Calculated properties

| compound | space group | theory | result |
|---|---|---|---|
| TaPtSi | Pnma | r2SCAN+rVV10 | conventional cell volume (12 atoms) 180.4 Å³; volume per atom 15.04 Å³ |
| calcium palladium oxide Ca4PdO6 | #167 | DFT-r2SCAN | conventional cell volume (hexagonal axes) 834.2 Å³; number of atoms in the cell 66 |
| rubidium tantalum sulfide RbTa2S4 | #25 | DFT-r2SCAN | conventional cell volume 164.0 Å³; number of atoms in the cell 7 |
| FrCsAgInCl6 | #216 | DFT-r2SCAN | conventional cell volume 1174 Å³; number of formula units Z 4 |
| magnesium cadmium selenide MgCd2Se3 | #36 | DFT-HSE06 | conventional cell volume (Z = 4) 673.2 Å³ |
| β-indium(III) selenide | - | rev-vdW-DF2 | conventional cell volume (hexagonal axes) 382.2 Å³; number of atoms in the cell 15 |
| Sr2PbO4-type cadmium stannate | - | SCAN | conventional cell volume 177.1 Å³; number of formula units Z 2; volume per atom 12.65 Å³ |
| Cs4HfTiAs4 | I222 | r2SCAN+rVV10 | conventional cell volume 755.4 Å³; number of atoms in the cell 20 |